crystal & space group & method & remark & result \\
\hline
lithium indium aluminum telluride (Li$_2$InAlTe$_4$) & Pc, monoclinic & r2SCAN+rVV10 & - & unit cell volume (16 atoms) 499.8 Å³; volume per atom 31.24 Å³ \\
hafnium tantalum nitride (HfTaN$_2$) & P$\bar{6}$m2, hexagonal & GGA-PBEsol & - & unit cell volume (Z = 1) 43.51 Å³; volume per atom 10.88 Å³ \\
Bi6Cu2ThO8Br8 & I4/mmm & HSE06+D3 & - & unit cell volume 973.0 Å³; number of atoms in the cell 50 \\
PtSn4 & Ccce & GGA-PBEsol & - & unit cell volume 468.8 Å³; number of formula units Z 4 \\
Ga3AlAs4 & Amm2 & PET-MAD-S 1.6 (machine-learned potential) & - & unit cell volume (16 atoms) 365.6 Å³ \\
barium strontium copper oxide (Ba$_3$SrCu$_4$O$_8$) & Cm, monoclinic & MACE-MPA-0 (machine-learned potential) & - & unit cell volume (32 atoms) 526.9 Å³ \\
TiSn2SiO8 & P3m1 & PBE+U & - & unit cell volume (12 atoms) 307.9 Å³ \\
Co-Ru compound CoRu$_2$ & Cmcm, orthorhombic & HSE03 & - & unit cell volume (12 atoms) 147.0 Å³ \\
LiBaN & P42/mmc & r²SCAN & - & unit cell volume (6 atoms) 123.5 Å³ \\
barium yttrium oxide (Ba$_2$Y$_2$O$_5$) & C2/m, monoclinic & r2SCAN+D3(BJ)-ATM & - & unit cell volume (18 atoms) 310.3 Å³; volume per atom 17.24 Å³ \\
niobium vanadium oxide (NbVO$_5$) & P$\bar{1}$, triclinic & GGA-PBEsol & doubtful: it relaxed to a cell whose proportions differ from the given one's by over 8% & unit cell volume (Z = 2) 180.2 Å³; volume per atom 12.87 Å³ \\
zirconium nitride (Zr$_7$N$_8$) & Cmcm, orthorhombic & r²SCAN & - & unit cell volume (Z = 4) 763.8 Å³; volume per atom 12.73 Å³ \\
manganese cobalt arsenide (Mn$_3$Co$_4$As$_4$) & R3m, rhombohedral & r²SCAN & - & unit cell volume (hexagonal axes) 497.0 Å³; number of atoms in the cell 33; volume per atom 15.06 Å³ \\
sodium osmium chloride (Na$_2$OsCl$_6$) & R$\bar{3}$, rhombohedral & r2SCAN+rVV10 & doubtful & unit cell volume (hexagonal axes) 633.0 Å³; number of atoms in the cell 27; volume per atom 23.44 Å³ \\
Rh-Ni-Al compound Rh$_5$NiAl$_6$ & Immm, orthorhombic & GGA-PBEsol & - & unit cell volume (24 atoms) 310.7 Å³ \\
Ru2OBr2Cl4 & C2/m & r2SCAN+rVV10 & - & unit cell volume 398.2 Å³; number of formula units Z 2; volume per atom 22.12 Å³ \\
magnesium aluminum selenide (MgAl$_2$Se$_4$) & R$\bar{3}$m, rhombohedral & rev-vdW-DF2 & - & unit cell volume (hexagonal axes, 21 atoms) 509.5 Å³ \\
V-Al compound V$_5$Al$_4$ & I4/mmm, tetragonal & r²SCAN & - & unit cell volume (Z = 2) 255.6 Å³ \\
Cs3NdCr3O12 & C2/c & r²SCAN & - & unit cell volume 2909 Å³; number of atoms in the cell 152 \\
calcium tin iodide (CaSnI$_4$) & P2/m, monoclinic & r2SCAN+rVV10 & - & unit cell volume (Z = 1) 243.5 Å³ \\
Ta$_2$Se$_3$S & P3m1, trigonal & PBE+D3(BJ) & - & unit cell volume 122.1 Å³; number of formula units Z 1; volume per atom 20.35 Å³ \\
Ga$_3$AsSb$_2$ & P3m1, trigonal & GGA-PBEsol & - & unit cell volume 160.3 Å³; number of formula units Z 1 \\
C$_3$GeSi$_6$ & R3m, rhombohedral & GFN1-xTB (tight binding) & - & unit cell volume (hexagonal axes) 465.6 Å³; number of formula units Z 3 \\
LiZnBe$_3$AsTe$_3$ & P3m1, trigonal & r²SCAN & - & unit cell volume 193.5 Å³; number of atoms in the cell 9 \\
lithium beryllium phosphide (LiBeP) & R3m, rhombohedral & r²SCAN & - & unit cell volume (hexagonal axes, 45 atoms) 566.5 Å³ \\
WMoS4 & P-6m2 & rev-vdW-DF2 & - & unit cell volume (6 atoms) 107.6 Å³ \\
Ta$_2$Te$_3$O$_{14}$ & P2$_1$/c, monoclinic & r²SCAN & - & unit cell volume 445.0 Å³; number of formula units Z 2 \\
CsPbBr$_3$ (cesium lead bromide) & Amm2, orthorhombic & LDA & - & unit cell volume (20 atoms) 738.6 Å³ \\
Na$_5$CuO$_2$Te & P4/mmm, tetragonal & MACE-MPA-0 (machine-learned potential) & - & unit cell volume 191.6 Å³; number of formula units Z 1 \\
barium calcium telluride (BaCaTe$_2$) & R$\bar{3}$m, rhombohedral & PBEsol+D3 & - & unit cell volume (hexagonal axes) 426.7 Å³; number of atoms in the cell 12; volume per atom 35.56 Å³ \\
Sr$_2$Ca(BO$_3$)$_2$ & C2/m, monoclinic & r²SCAN & - & unit cell volume 275.9 Å³; number of formula units Z 2 \\
L21 Co$_2$VGa & - & r²SCAN & - & unit cell volume (Z = 4) 187.0 Å³ \\